crystal  space group  system  functional  cleavage energy E_cl [meV/Å²]  mean of the two principal surface stresses (tension positive) [N/m]
PbSb2Te4  R-3m, no. 166  (0001) face, Te termination above Sb  r2SCAN+rVV10  20.1  0.2